First-principles data

Crystal, Symmetry, Case, Method, Remark, Result
V2PtS4Se2, P3m1, -, rVV10, -, average volume per atom 19.7 Å³ per atom
Ni2Ca3Sr2, No. 12, -, r2SCAN, -, average volume per atom 31.7 Å³ per atom
CrCo2Ge Heusler alloy, -, -, r2SCAN, "metallic, and in good metals electrons carry most of the heat", B/G 2.25; vl 6.35 km/s; shear-wave speed cs 3.36 km/s; mean sound velocity vm 3.75 km/s; θD 495 K; minimum lattice thermal conductivity 1.4 W m-1 K-1
GaIn3N4, No. 8, hole-type charge carriers, HSE06 + SOC, -, maximum power factor per unit relaxation time (PF/τ) at 300 K 12 ×10¹⁰ W/(m K² s); maximum power factor per unit relaxation time (PF/τ) at 600 K 36 ×10¹⁰ W/(m K² s); maximum power factor per unit relaxation time (PF/τ) at 900 K 59 ×10¹⁰ W/(m K² s)